First-principles data

| Formula | Symmetry | Case | Functional | Remark | Result | experimental value |
|---|---|---|---|---|---|---|
| chalcopyrite cadmium silicon phosphide | - | structure relaxed at the r²SCAN level | HSE06 | - | theoretical minimum vertical gap between the valence and conduction bands 2.00 eV | smallest direct gap = 2.71 eV (300 K, reflectance spectra) |
| monoclinic CoSrN3 | C2/m | - | HSE06 | - | theoretical minimum vertical gap between the valence and conduction bands 2.00 eV | - |
| Rb5Au3O2 | Pbam | - | HSE06 | - | theoretical minimum vertical gap between the valence and conduction bands 1.99 eV; theoretical electronic band gap Eg with SOC included 1.83 eV; theoretical direct band gap with SOC 1.83 eV | - |
| triclinic PdSBr2 | P-1 | - | HSE06 | - | theoretical minimum vertical gap between the valence and conduction bands 2.35 eV; theoretical electronic band gap Eg with SOC included 2.13 eV | - |
| orthorhombic PdZnMgO4 | Imma | - | r²SCAN | - | theoretical minimum vertical gap between the valence and conduction bands 1.06 eV | - |
| Ca2Mg(AsO4)2·2H2O | P21/c | - | HSE06 | - | theoretical minimum vertical gap between the valence and conduction bands 6.21 eV; theoretical electronic band gap Eg with SOC included 6.19 eV | - |
| monoclinic InBrF2 | C2/m | - | HSE06+D3 | - | theoretical minimum vertical gap between the valence and conduction bands 4.41 eV; theoretical electronic band gap Eg with SOC included 4.18 eV; volumetric mass density 4.67 g/cm^3; energy relative to competing phases 64 meV per atom | - |
| monoclinic Pr3GeO9P | P21/c | - | r²SCAN | 4f levels left out | theoretical minimum vertical gap between the valence and conduction bands 5.46 eV | - |